DFT-PBEsol run on Ba2AuCu2 in R-3m finished: cell volume V (hexagonal axes, 15 atoms) = 477.3 Å³
HSEsol run on Sn₈PbGe in No. 83 finished: cell volume V (10 atoms) = 259.4 Å³
DFT (LDA) run on La₃Bi₆Sb₂As in No. 12 finished: cell volume V = 682.6 Å³, number of atoms in the cell = 24
DFT (LDA) run on CsKNa₂Te₂ in No. 164 finished: cell volume V = 204.8 Å³, number of formula units Z = 1
r2SCAN+rVV10 run on ScVAsSe₂ in No. 166 finished: cell volume V (hexagonal axes, 60 atoms) = 1278 Å³
r2SCAN+rVV10 run on PtTeBr₂ in No. 2 finished: cell volume V = 214.5 Å³, number of formula units Z = 2
PET-OMat-S (machine-learned potential) run on Ge9Si in R3m finished: cell volume V (hexagonal axes, 30 atoms) = 706.0 Å³
OFR2 run on TiAgSi₂ in No. 129 finished: cell volume V (8 atoms) = 120.7 Å³, volume per atom = 15.09 Å³
SevenNet-l3i5 (machine-learned potential) run on Ag₃AuO₆ in No. 1 finished: cell volume V (10 atoms) = 135.8 Å³
DFT-PBEsol run on MgRhF₆ in No. 148 finished: cell volume V (hexagonal axes, Z = 3) = 301.7 Å³
r2SCAN+rVV10 run on La2InI2 in P-3m1 finished: cell volume V (Z = 1) = 194.4 Å³
SevenNet-l3i5 (machine-learned potential) run on zinc blende NbN finished: cell volume V (8 atoms) = 109.9 Å³
TM run on SrAl in No. 221 finished: cell volume V (2 atoms) = 58.83 Å³, volume per atom = 29.42 Å³
DFT-HSE06 run on Ti₂NbSi₂ in No. 127 finished: cell volume V (10 atoms) = 151.8 Å³, volume per atom = 15.18 Å³
vdW-DF-cx run on HgAsSe₃ in No. 12 (remark: doubtful) finished: cell volume V = 515.0 Å³, number of formula units Z = 4, volume per atom = 25.75 Å³
DFT-PBE run on MoWO5 in Pmma finished: cell volume V (14 atoms) = 172.1 Å³
DFT-r2SCAN run on Nd₂FeIrO₆ in No. 14 finished: cell volume V = 242.8 Å³, number of atoms in the cell = 20
DFT-r2SCAN run on MgPt₅P in No. 123 finished: cell volume V = 106.3 Å³, number of formula units Z = 1, volume per atom = 15.19 Å³
DFT-r2SCAN run on rocksaline MgWN₂ finished: cell volume V (8 atoms) = 77.44 Å³, volume per atom = 9.680 Å³
optB88-vdW run on Sr₂TeBr₂ in No. 164 finished: cell volume V = 178.2 Å³, number of formula units Z = 1
DFT-r2SCAN run on La₄O₅ in No. 164 finished: cell volume V (9 atoms) = 176.0 Å³
DFT-r2SCAN run on GdNi₄Au in No. 216 finished: cell volume V = 336.0 Å³, number of formula units Z = 4
PBE+U run on Mg₂NiNb₂O₈ in No. 15 finished: cell volume V = 591.2 Å³, number of atoms in the cell = 52
DFT-PBEsol run on HfFeGe in P-62m finished: cell volume V = 132.3 Å³, number of formula units Z = 3